At the r²SCAN+U level, NaPbCrF$_{6}$ (space group P-31c) shows a total spin moment per formula unit of 3.00 μB.